L21 Rh2MnSn was studied in PBE+D3, where its cell volume V (16 atoms) equals 240.2 Å³. cubic Ba2RuH6 in Fm-3m, no. 225 was studied in r2SCAN, where its cell volume V equals 518.0 Å³ and its number of formula units Z equals 4. hexagonal KCoAsO4 in P6_3, no. 173 was studied in r²SCAN+U, where its cell volume V (14 atoms) equals 227.8 Å³. Within r2SCAN, tetragonal Nb5Ge3 is found to have a cell volume V (32 atoms) of 533.1 Å³ and a volume per atom of 16.66 Å³.